Task: estimate the DFT-r2SCAN result for AgGaSnSiP4 (I-4).
Answer: volume of the conventional unit cell (16 atoms) 342.1 Å³ and volume per atom 21.38 Å³

Task: estimate the r²SCAN+U result for Mn7O12 (Im-3).
Answer: unit-cell volume (Z = 2) 380.8 Å³

Task: estimate the DFT-r2SCAN result for W2Mo (Fd-3m).
Answer: cell volume V 399.4 Å³ and number of atoms in the cell 24

Q: What does DFT-PBEsol give for Ge3N4 (P31c)?
A: The conventional cell volume is 349.1 Å³ and the number of atoms in the cell is 28.

Task: estimate the DFT-PBEsol result for Nb2Cu (P63/mmc).
Answer: cell volume V (Z = 2) 93.57 Å³ and volume per atom 15.60 Å³

Q: What does MACE-MPA-0 (machine-learned potential) give for BaCa2As2 (Cmc21)?
A: The unit cell volume is 627.8 Å³ and the number of formula units Z is 4.

Q: What does DFT-r2SCAN give for Ba24AuIn16P31 (P1)?
A: The unit-cell volume (72 atoms) is 2194 Å³ and the volume per atom is 30.47 Å³.

Task: estimate the r²SCAN+rVV10 result for Nb2Si3C5 (Imm2).
Answer: unit cell volume 236.6 Å³, number of atoms in the cell 20 and volume per atom 11.83 Å³

Task: estimate the revPBE result for InTaO4 (indium orthotantalate) (Cmcm).
Answer: cell volume 377.6 Å³ and number of atoms in the cell 24

Task: estimate the DFT-PBE result for Mo2Pt3Au3 (P4mm).
Answer: cell volume V (8 atoms) 131.8 Å³

Q: What does MS-PBEl give for ZrRu2Ge2 (I4/mmm)?
A: The volume of the unit cell (10 atoms) is 165.3 Å³.

Task: estimate the EAM (force field) result for CoNi2Pd (P4/mmm).
Answer: cell volume 48.47 Å³ and number of formula units Z 1

Task: estimate the DFT-PBEsol result for Mg4Pd2GaAl (P-6m2).
Answer: unit-cell volume 142.0 Å³ and number of formula units Z 1

Q: What does DFT-PBEsol give for L12 Pt3Ga?
A: The unit cell volume is 58.98 Å³ and the number of atoms in the cell is 4.

Q: What does DFT-r2SCAN give for Ca3GeN (Pm-3m)?
A: The unit cell volume is 110.1 Å³, the number of atoms in the cell is 5 and the volume per atom is 22.01 Å³.

Task: estimate the DFT-PBEsol result for LaO2 (Amm2).
Answer: unit-cell volume (12 atoms) 181.2 Å³ and volume per atom 15.10 Å³

Q: What does r²SCAN+rVV10 give for Mn3Ni5Be8 (I4/mmm)?
A: The cell volume V (32 atoms) is 293.8 Å³.

Q: What does r²SCAN+rVV10 give for H12B3P2N (Amm2)?
A: The volume of the unit cell is 318.6 Å³, the number of formula units Z is 2 and the volume per atom is 8.850 Å³.

Task: estimate the DFT-r2SCAN result for Ru4NiAl5 (C2/m).
Answer: volume of the unit cell (20 atoms) 259.4 Å³ and volume per atom 12.97 Å³

Task: estimate the PET-OMat-S (machine-learned potential) result for Ta2V3Si (P63/mmc).
Answer: volume of the unit cell (Z = 2) 177.1 Å³ and volume per atom 14.76 Å³

Task: estimate the CHGNet 0.3.0 (machine-learned potential) result for CrCoP (Pnma).
Answer: unit-cell volume 134.9 Å³, number of atoms in the cell 12 and volume per atom 11.24 Å³

Q: What does PET-OMat-S (machine-learned potential) give for LaMoN2 (P4/mmm)?
A: The cell volume V (Z = 1) is 57.45 Å³.

Task: estimate the DFT-r2SCAN result for VCrAl (P3m1).
Answer: conventional cell volume (Z = 2) 85.38 Å³

Q: What does DFT-HSE06 give for BaAg2VS4 (I222)?
A: The cell volume V is 384.1 Å³, the number of formula units Z is 2 and the volume per atom is 24.00 Å³.

Task: estimate the DFT-r2SCAN result for TiCo5 (Cmmm).
Answer: unit cell volume 136.8 Å³ and number of atoms in the cell 12

Q: What does BEEF-vdW give for MoSe2 (molybdenum(IV) selenide) (Pa-3)?
A: The unit cell volume is 255.0 Å³ and the number of atoms in the cell is 12.

Q: What does PBE+D3(BJ) give for WMoN2Cl2 (P-6m2)?
A: The unit cell volume is 81.59 Å³ and the number of atoms in the cell is 6.

Q: What does DFT-PBEsol give for rock-salt caesium chloride (Fm-3m)?
A: The conventional cell volume is 326.7 Å³ and the number of formula units Z is 4.

Q: What does DFT-PBEsol give for PtNi3 (I4/mmm)?
A: The cell volume V (Z = 4) is 186.7 Å³ and the volume per atom is 11.67 Å³.

Task: estimate the PET-OMAD-S (machine-learned potential) result for CSi9 (I-4).
Answer: conventional cell volume 350.5 Å³ and number of atoms in the cell 20

Task: estimate the r²SCAN+rVV10 result for RaTaN2 (P4/nmm).
Answer: unit-cell volume 179.0 Å³ and number of atoms in the cell 8

Q: What does MACE-MPA-0 (machine-learned potential) give for Mg2HgZnO4 (Amm2)?
A: The unit cell volume is 228.7 Å³ and the number of atoms in the cell is 16.